First-principles data

Task: estimate the r2SCAN result for intermetallic W2Al [P-3m1, No. 164].
Answer: energy above hull 74 meV/atom, cohesive energy 6.54 eV/atom, states at Fermi level 0.49 per eV per atom, unenhanced Sommerfeld coefficient 3.45 mJ/(mol K²), density 14.1 g/cm³ and formation energy with spin-orbit coupling -0.015 eV/atom

Task: estimate the r2SCAN result for copper indium antimonide (Cu4InSb) [F-43m, No. 216].
Answer: energy above hull 173 meV/atom, cohesive energy 3.33 eV/atom, states at Fermi level 0.32 per eV per atom, unenhanced Sommerfeld coefficient 4.56 mJ/(mol K²), density 8.85 g/cm³ and formation energy with spin-orbit coupling 0.092 eV/atom

Task: estimate the PET-MAD, harmonic, at constant volume, on a structure that the potential relaxed and DFT didn't result for In3AsS6 [P-1, No. 2].
Answer: harmonic heat capacity at 298 K by a learned potential 231 J/(mol K)

Task: estimate the r2SCAN, harmonic, at constant volume result for HfSi2O6 [C2/c, No. 15].
Answer: harmonic heat capacity at 298 K by r2SCAN 144.0 J/(mol K)

Task: estimate the r2SCAN result for intermetallic La3Co2Ga4 [C2/m, No. 12].
Answer: energy above hull 97 meV/atom, cohesive energy 4.11 eV/atom, states at Fermi level 0.61 per eV per atom, unenhanced Sommerfeld coefficient 13.05 mJ/(mol K²) and density 6.91 g/cm³

Task: estimate the PBEsol+DMFT at 600 K with a fixed double counting result for CoGa2Al6 [P-62m].
Answer: magnetic ions' share of the states at the poorer edge of the gap by DMFT, taken as 0 if there is no gap or a wide band sets it 0.00 % and electronic heat capacity coefficient by DMFT 6.3 mJ/(mol K²)

Q: What does r2SCAN give for intermetallic Pt2ZnAl [P4/mmm, No. 123]?
A: The energy above hull is 16 meV/atom, the cohesive energy is 4.97 eV/atom, the states at Fermi level is 0.22 per eV per atom, the unenhanced Sommerfeld coefficient is 2.04 mJ/(mol K²), the density is 14.05 g/cm³ and the formation energy with spin-orbit coupling is -0.829 eV/atom.

Q: What does PBEsol give for HfSn2GeO8 [C2/m, No. 12]?
A: The lowest optical phonon at the zone centre (negative if imaginary) is 82.95 cm⁻¹, the mean electronic relative permittivity is 4.596, the mean linear thermal expansion coefficient at 300 K is 3.583 10⁻⁶/K, the mean Grüneisen parameter at 300 K is 0.803, the heat capacity at constant pressure at 300 K is 225.2 J/(mol K) and the entropy at 298.15 K is 217.4 J/(mol K).

Q: What does r2SCAN give for hafnium titanium indium nitride (Hf2Ti4In3N3) [C2/c, No. 15]?
A: The energy above hull is 10 meV/atom, the cohesive energy is 5.59 eV/atom, the states at Fermi level is 0.47 per eV per atom, the unenhanced Sommerfeld coefficient is 13.4 mJ/(mol K²), the density is 8.56 g/cm³ and the formation energy with spin-orbit coupling is -1.177 eV/atom.

Q: What does r2SCAN give for intermetallic Co2NiZn [P4mm, No. 99]?
A: The energy above hull is 88 meV/atom, the cohesive energy is 3.93 eV/atom, the states at Fermi level is 0.62 per eV per atom, the unenhanced Sommerfeld coefficient is 5.80 mJ/(mol K²) and the density is 8.91 g/cm³.

Task: estimate the r2SCAN result for intermetallic La15Y4Sc [P4/mmm, No. 123].
Answer: energy above hull 8 meV/atom, cohesive energy 3.97 eV/atom, states at Fermi level 0.86 per eV per atom, unenhanced Sommerfeld coefficient 40.4 mJ/(mol K²) and density 5.61 g/cm³

Q: What does r2SCAN+rVV10 give for lanthanum ruthenium telluride (La4RuTe3) [P2/c, No. 13]?
A: The energy above hull is 17 meV/atom, the cohesive energy is 5.32 eV/atom, the states at Fermi level is 0.27 per eV per atom, the unenhanced Sommerfeld coefficient is 5.12 mJ/(mol K²), the density is 6.56 g/cm³ and the formation energy with spin-orbit coupling is -1.428 eV/atom.